rhombohedral CaAl₂O(BO₃)₂ (R3̄c) was studied in r²SCAN, where its mean αL (100 K) equals -2.1 ×10⁻⁶ K⁻¹, its mean αL (200 K) equals -1.0 ×10⁻⁶ K⁻¹, its mean αL (300 K) equals 0.0 ×10⁻⁶ K⁻¹, its mean αL (400 K) equals 0.6 ×10⁻⁶ K⁻¹, its mean αL (500 K) equals 1.1 ×10⁻⁶ K⁻¹ and its mean αL (700 K) equals 1.7 ×10⁻⁶ K⁻¹.

Within r²SCAN, monoclinic GaAl₃N₄ (Cm) is found to have a mean αL (1300 K) of 5.9 ×10⁻⁶ K⁻¹.

tetragonal Mg₃ZnO₄ (P4/mmm) was studied in r²SCAN, where its mean αL (1000 K) equals 14.0 ×10⁻⁶ K⁻¹ and its mean αL (1300 K) equals 14.1 ×10⁻⁶ K⁻¹.

Within r²SCAN, orthorhombic Sc₂Se₃ (Fddd) is found to have a mean αL (1000 K) of 12.7 ×10⁻⁶ K⁻¹ and a mean αL (1300 K) of 12.8 ×10⁻⁶ K⁻¹.